Formula & Symmetry & Theory & Result \\
\hline
ordered PdGe$_{0.5}$Si$_{0.5}$ & Pmc2$_{1}$, no. 26 & DFT (r2SCAN) & permittivity at 633 nm (ε1) 3.8; permittivity at 633 nm (ε2) 20 \\
BaGe7P12 & R-3 & HSE06+SOC & undoped conductivity over relaxation time (a, 900 K) 0.00062 ×10¹⁸ per Ω m s; undoped conductivity over relaxation time (c, 900 K) 0.0010 ×10¹⁸ per Ω m s \\